DFT results

Task: estimate the r2SCAN meta-GGA result for zinc-blende NY.
Answer: magnetization M 0.0 μB/atom

Q: What does r2SCAN meta-GGA give for monoclinic Ni8RhV2 (space group C2/m, no. 12)?
A: The magnetization M is 0.2 μB/atom.

Q: What does r2SCAN meta-GGA give for La3AlCrS7 (space group P21)?
A: The magnetization M is 0.0 μB/atom.

Q: What does r2SCAN meta-GGA give for tetragonal CoGaInLa2 (space group P4/mmm, no. 123)?
A: The magnetization M is 0.0 μB/atom.

Q: What does r2SCAN+U give for tetragonal GeLi4O10SiV2 (space group P-4m2, no. 115)?
A: The magnetization M is 0.0 μB/atom.

Task: estimate the rev-vdW-DF2+SOC result for PuOI (space group P4/nmm).
Answer: magnetization M 1.6 μB/atom

Task: estimate the HSE06 hybrid DFT result for monoclinic O19Sr7W4 (space group C2/m, no. 12).
Answer: magnetization M 0.0 μB/atom

Q: What does r2SCAN meta-GGA give for orthorhombic Co3Ga2Nd (space group Cmmm, no. 65) (remark: 4f moments left out)?
A: The magnetization M is 0.0 μB/atom.